compound & space group & system & method & remark & result \\
\hline
La2Zn7In & P-4m2 & - & DFT (r2SCAN) & - & electron-phonon resistivity at 300 K 36.0 micro-ohm cm \\
InMnNi6 & P4/mmm, tetragonal & - & DFT (r2SCAN) & - & formation energy -0.11 eV atom⁻¹ \\
CFe4Ga2Mn2 & P4/mmm, tetragonal & - & DFT (r2SCAN) & - & theoretical density 7.40 g/cm^3; signed distance to the hull of all other phases (positive above) 42 meV/atom; cohesive energy of the solid 4.36 eV atom⁻¹; DOS at the Fermi level 0.50 per eV per atom \\
MoFe2B4 & Immm & - & DFT (r2SCAN) & - & bare Drude plasma energy 3.47 eV; solar absorptivity of the opaque material 44 %; T_lum (film thickness 10 nm) 19 %; mean interband ε″ (800–2500 nm) 36 \\
arsenic trioxide & P21, monoclinic & - & r2SCAN and r2SCAN+rVV10 & signs depend on the cell's orientation & 22 component of the linear electro-optic tensor r 0.97 pm/V; 12 component of the linear electro-optic tensor r -0.54 pm/V; 32 component of the linear electro-optic tensor r -0.53 pm/V; 61 component of the linear electro-optic tensor r -0.27 pm/V; 52 component of the linear electro-optic tensor r -0.21 pm/V; 63 component of the linear electro-optic tensor r -0.04 pm/V \\
CoF2 & P42/mnm & at 300 K & r2SCAN+U & - & phonon frequency below which 50% of the heat is carried 94 1/cm; phonon frequency below which 90% of the heat is carried 207 1/cm \\
Br4LiMn & P2/m, monoclinic & - & r2SCAN+U+rVV10 & - & avg. Bader charge (Li) 0.90 e; avg. Bader charge (Mn) 1.42 e; avg. Bader charge (Br) -0.58 e \\
ThAu2InAl & P4/nmm & - & DFT (r2SCAN) & - & formation energy -0.69 eV atom⁻¹ \\